compound  symmetry  theory  calculated band gap [eV]
HfNb2C3  No. 71  HSE06  0.0
SrInP2O8  No. 12  r2SCAN  0.0